Simulation summary

1. Pd$_{8}$Al$_{2}$S in C2/m: r2SCAN elastic constant (C46) 10.2 GPa
2. a-O$_{60}$Sr$_{20}$Ti$_{20}$, $\mathrm{Si_{Ti}}$, mean over sites: HSE06 (remark: this method failed its lab check; a learned potential made the glass; the carrier often lies away from the defect) transition level above valence band (0/-1) 4.01 eV, transition level below conduction band (0/-1) 0.80 eV, transition level above valence band (-1/-2) 4.27 eV, transition level below conduction band (-1/-2) 0.54 eV
3. Y$_{8}$Rh$_{5}$C$_{12}$ in C2/m, paired Rh-on-Y and Y-on-Rh antisites, charge: 0: r2SCAN energy to exchange two nearby atoms 3.52 eV
4. Ti$_{6}$Ga$_{2}$As in P$\bar{6}$2m, (10$\bar{1}$0) facet, 12.1 Å film: PBEsol density of states within about 0.2 eV of the Fermi level 1.136 states/eV per atom
5. LiCdSBr in P3m1: PET-OMat-S (machine-learned potential) (remark: without LO-TO splitting) top optical phonon 347 cm-1
6. Cr3NiPt12 in P4/mmm: r2SCAN net moment 0.0 μB/atom
7. CaCeCuS4 in P21/m: r2SCAN electrons per atom (filled shells, Ce 5d) 2.1, electrons per atom (filled shells, Ce 4f) 1.0, band centre from the Fermi level (filled shells, Ce 4f) -1.14 eV, electrons per atom (filled shells, Cu 3d) 9.6, band centre from the Fermi level (filled shells, Cu 3d) -2.79 eV, electrons per atom (filled shells, S 3p) 4.7
8. Sr$_{2}$Pd$_{2}$Au$_{15}$ in R$\bar{3}$m: r2SCAN energy of formation -0.3 eV/atom
9. KPbPuCl$_{6}$ in P4$_{2}$nm: r²SCAN+U nearest neighbours (Pu–Cl) 2.74 Å, nearest neighbours (Pb–Cl) 2.89 Å, nearest neighbours (K–Cl) 3.04 Å
10. RbTmSeS in R3m: r²SCAN+rVV10 shifted to the HSE06 gap refractive index at 589 nm (across c) 2.35, refractive index at 589 nm (along c) 2.24
11. Ga5AlPBi5 in P3m1: PBEsol lowest optical phonon at the zone centre (negative if imaginary) 20.66 cm⁻¹
12. Ca2MoAgO6 in C2/m: r2SCAN calculated band gap 0.0 eV
13. Cu4Au11Zn9 in Cmmm: r2SCAN states at Fermi level with spin-orbit coupling 0.26 per eV per atom
14. ordered Hf$_{0.5}$Ti$_{0.5}$Al in P4/mmm: r2SCAN (remark: metallic, and in good metals electrons carry most of the heat) electronic thermal conductivity by Wiedemann Franz at 300 K 40 W/(m K), bulk over shear modulus 1.56, longitudinal sound speed 5.62 km/s, transverse sound speed 3.30 km/s, mean sound speed 3.66 km/s, Debye temperature 421 K, minimum lattice thermal conductivity 1.0 W/(m K)
15. Ba8IrO2 in C2/m: r2SCAN (remark: the magnetic order is undecided) net moment 0.0 μB/atom
16. cyanuric chloride in C2/c: r²SCAN+rVV10 mean Bader charge (C) 1.34 e, mean Bader charge (N) -1.22 e, mean Bader charge (Cl) -0.12 e
17. double perovskite Ba₂CoReO₆: r2SCAN mean spins with what they induce (Co) 2.63 μB, mean spins with what they induce (Re) 0.63 μB
18. HfCoPtZn in F$\bar{4}$3m: r2SCAN electrons per atom (filled shells, Zn 3d) 10, band centre from the Fermi level (filled shells, Zn 3d) -7.26 eV
19. MnAlW$_{2}$O$_{8}$ in Pc: r²SCAN+U bulk over shear modulus 2.21, longitudinal sound speed 6.32 km/s, transverse sound speed 3.36 km/s, mean sound speed 3.75 km/s, Debye temperature 507 K, minimum lattice thermal conductivity 1.5 W/(m K)
20. C$_{13}$H$_{15}$NO$_{4}$Zn in P$\bar{1}$: r²SCAN+rVV10 distance to the next valence band 0.24 eV
21. Sc$_{2}$MgAu$_{6}$ in C2/m: r2SCAN mean Bader basin volume (Sc) 10.3 Å³, mean Bader basin volume (Mg) 5.8 Å³, mean Bader basin volume (Au) 22.9 Å³
22. YMg$_{4}$Ag in P$\bar{6}$2m: r2SCAN interband ε2 (3 eV) 9.8, interband ε2 (5 eV) 2.9
23. Cd2GeSiAs4 in I-4: r²SCAN+rVV10 energy above hull 0.0 meV/atom, cohesive energy 3.13 eV/atom, density 5.34 g/cm³
24. ZnGa$_{2}$O$_{4}$ (111) [Fd$\bar{3}$m] grown on SrZnO$_{2}$ (001) [Pnma]: r²SCAN+rVV10 with HSE06 band edges valence offset (film less substrate) -1.17 eV, conduction offset (film less substrate) -0.610 eV
25. La$_{4}$Bi$_{2}$SbTe in P2/m: r²SCAN+rVV10 elastic constant (C46) 20.5 GPa
26. Tl2Pt2O7 in Fd-3m: r2SCAN elastic constant (C11) 322 GPa, elastic constant (C12) 137 GPa, elastic constant (C44) 94.1 GPa
27. In$_{2}$Al$_{5}$P$_{4}$Sb$_{3}$ in Cm: PBEsol bulk modulus 65 GPa
28. amorphous As30Ge11Si11Te48: r²SCAN+rVV10 (remark: a learned potential made the glass; its conductivities tend to be high) Cahill-Pohl minimum thermal conductivity at 300 K 0.27 W/(m K), Cahill-Pohl minimum thermal conductivity at high temperature 0.27 W/(m K), longitudinal speed of sound 2.34 km/s, transverse speed of sound 1.27 km/s
29. Rb$_{2}$MgTe$_{2}$ in Ibam, at 300 K: r²SCAN+rVV10 cubic forces at classical thermal displacements percent of harmonic 25, four phonon percent of heat carrying phonons scattering 14, tunnelling percent of conductivity 12
30. BaPbTiSnO$_{6}$ in Pmmm: SevenNet-l3i5+D3(BJ) (machine-learned potential) energy of formation -2.3 eV/atom
31. Ge3Si6C in Cm, -1.5% uniaxial strain along [001]: r2SCAN energy relative to the unstrained cell 2.806 meV/atom, uniaxial stress, positive in tension -3.192 GPa
32. Zr$_{9}$Se$_{2}$ in I4$_{1}$/amd, Se 3d core electrons, reference: 2H-NbSe2, in space group 194: r2SCAN binding energy from the Fermi level 55.17 eV, binding energy shift 2.07 eV, initial state part of the shift 1.82 eV, screening part of the shift 0.25 eV